Computed values

## Fe6IrSi [R-3m]
PET-OMat-S (machine-learned potential) results
unit cell volume (hexagonal axes, Z = 3): 284.5 Å³

## BiSbSe3 [P-1]
r2SCAN results
volume of the unit cell (20 atoms): 621.8 Å³

## K2PdCdHgCl8 [Cm]
MACE-MPA-0 (machine-learned potential) results
unit cell volume (26 atoms): 763.8 Å³
volume per atom: 29.38 Å³

## orthorhombic Sb3Sc4Se [Pmm2, no. 25]
r2SCAN results
unit cell volume: 198.0 Å³
number of formula units Z: 1

## Ba2BiTaO6 [P4/mmm]
PBE results
unit cell volume: 163.6 Å³
number of atoms in the cell: 10
volume per atom: 16.36 Å³

## cubic AgBiCaSr [F-43m, no. 216]
PET-OMAD-S (machine-learned potential) results
unit cell volume: 463.9 Å³
number of atoms in the cell: 16
volume per atom: 28.99 Å³

## MgZn3SSeTe2 [Pm]
PBEsol results
unit-cell volume: 201.6 Å³
number of formula units Z: 1

## orthorhombic Br8CdCu4Hg [Amm2, no. 38]
optB88-vdW results
cell volume: 758.9 Å³
number of formula units Z: 2
volume per atom: 27.10 Å³

## oldhamite (CaS)
r2SCAN results
volume of the conventional unit cell: 184.6 Å³
number of formula units Z: 4
volume per atom: 23.07 Å³

## BaLa2HfO6 [P21/c]
SevenNet-l3i5+D3(BJ) (machine-learned potential) results
unit cell volume: 328.6 Å³
number of atoms in the cell: 20

## rhombohedral C3NTi2Zr2 [R-3m, no. 166]
r2SCAN results
unit-cell volume (hexagonal axes, 24 atoms): 275.3 Å³

## monoclinic NbPt3 [P21/m, no. 11]
r2SCAN results
cell volume V (Z = 4): 250.4 Å³
volume per atom: 15.65 Å³

## L12 Al3Zr [Pm-3m, no. 221]
PET-OMat-S (machine-learned potential) results
unit cell volume: 69.37 Å³
number of atoms in the cell: 4

## triclinic Na4Si2Te5 [P-1, no. 2]
r²SCAN+rVV10 results
volume of the unit cell (22 atoms): 657.1 Å³

## tetragonal Li4S4Ti [I-42m, no. 121]
PET-OMAD-S (machine-learned potential) results
volume of the conventional unit cell: 359.0 Å³
number of atoms in the cell: 18

## tetragonal Al3Ta [P4/mmm, no. 123]
HSE06 results
volume of the unit cell (Z = 1): 66.57 Å³

## CsV2TeO8 [P-3]
r2SCAN results
volume of the conventional unit cell (12 atoms): 210.4 Å³

## orthorhombic Li4Ta5W [Cmmm, no. 65]
LDA results
volume of the conventional unit cell (Z = 2): 324.2 Å³

## IrCuC4 [Cmmm]
SevenNet-l3i5 (machine-learned potential) results
volume of the conventional unit cell: 131.5 Å³
number of atoms in the cell: 12

## PdNi3Si4 [Pm]
PBEsol results
cell volume V: 100.2 Å³
number of formula units Z: 1

## orthorhombic AgAuBr2 [Pccm, no. 49]
HSE06+D3 results
conventional cell volume (Z = 2): 207.4 Å³

## SiP4O12 [Pbcn]
r2SCAN results
unit cell volume (68 atoms): 877.2 Å³

## hexagonal AlB6Ta2 [P6/mmm, no. 191]
r2SCAN results
cell volume: 79.83 Å³
number of formula units Z: 1

## tetragonal CNa2Sb2Ta2 [I4/mmm, no. 139]
r2SCAN results
cell volume: 298.1 Å³
number of formula units Z: 2